Simulation summary

With HSE06, on the structure from r2SCAN+rVV10, we obtain for Ge4SeS3 [P-1] a high-frequency dielectric constant (HSE06) of 10.77.

Calculations on rhombohedral DyAlCO [R3̄m, rhombohedral] with HSE06, on the structure from r2SCAN+rVV10 yield a high-frequency dielectric constant (HSE06) of 7.08.